First-principles data

Ca2Mg3Au2In (space group No. 8) by r²SCAN -> ω_p 4.35 eV, root-mean-square Fermi velocity 6.05 ×10⁵ m/s, ρλ 17.0 ×10⁻¹⁶ Ω m², minimum plasma energy ħω_p 3.43 eV, largest intraband plasma frequency 5.11 eV, resistivity scaling figure of merit ρλ for the best axis 12.5 ×10⁻¹⁶ Ω m²
CsSmMnSe3(011) surface (space group No. 63), top layer Mn, then Se, from the bulk band edges by HSE06 (remark: 4f levels left out) -> surface IP 5.5 eV
Na2Se3 (space group Pnma), O on Se's site, site 4c at 0.25 0.25 0.84, in the growth that favours it most by r2SCAN with HSE06 band edges (remark: further charges may be stable) -> energy of formation for net charge +1 with the electron chemical potential at the VBM 0.85 eV, energy of formation for net charge 0 with the electron chemical potential at the VBM 1.11 eV
Ni12Zn3Al (space group No. 123) by r²SCAN -> resistivity–mean free path product along the worst axis 12.6 ×10⁻¹⁶ Ω m², spin polarisation of the current 21 %